Calculated properties

PBEsol run on mercury zinc sulfide HgZnS₂ in R3m finished: unit-cell volume (hexagonal axes) = 531.2 Å³, number of formula units Z = 6
optB86b-vdW run on B19 TiPt in Pmma finished: unit-cell volume = 61.44 Å³, number of formula units Z = 2
PBEsol run on indium gallium aluminum arsenide In₂GaAlAs₄ in R3m finished: unit-cell volume (hexagonal axes) = 611.6 Å³, number of atoms in the cell = 24
PBEsol run on Zr₆CN₅ in C2/m finished: unit-cell volume (24 atoms) = 287.3 Å³
PBEsol+D3 run on MgSiAs₂ in P3m1 finished: unit-cell volume (4 atoms) = 93.36 Å³
r2SCAN run on intermetallic CrPt₁₂Cu₃ in P4/mmm finished: unit-cell volume (Z = 1) = 232.3 Å³
HSE06 run on intermetallic Y₃Au₂Al in P4/mmm finished: unit-cell volume = 140.2 Å³, number of atoms in the cell = 6
r2SCAN run on thulium copper germanide TmCu₂Ge₂ in I4/mmm finished: unit-cell volume = 162.9 Å³, number of formula units Z = 2, volume per atom = 16.29 Å³
r2SCAN run on LiMg₂Hf₄B₁₂H in R3m finished: unit-cell volume (hexagonal axes) = 595.8 Å³, number of formula units Z = 3
MACE-MPA-0 (machine-learned potential) run on intermetallic Ca₂Pt₂In in C2/c finished: unit-cell volume (Z = 4) = 463.9 Å³
HSEsol run on rhenium oxide Re₂O₇ in P2₁2₁2₁ finished: unit-cell volume (72 atoms) = 1075 Å³
r2SCAN run on CdAlAsTe in R3m finished: unit-cell volume (hexagonal axes) = 338.8 Å³, number of formula units Z = 3, volume per atom = 28.23 Å³
PBEsol run on lithium palladium germanide Li₂PdGe in F4̄3m finished: unit-cell volume (16 atoms) = 214.6 Å³
PET-MAD-S 1.6 (machine-learned potential) run on HfZrS3 in C2/m finished: unit-cell volume = 401.5 Å³, number of atoms in the cell = 20, volume per atom = 20.07 Å³
PBE run on intermetallic Lu₆Fe₇Cu₁₆ in Fm3̄m finished: unit-cell volume (116 atoms) = 1730 Å³
r2SCAN run on intermetallic Mg₃Ni₂CuIn₃ in P6̄2m finished: unit-cell volume = 152.5 Å³, number of atoms in the cell = 9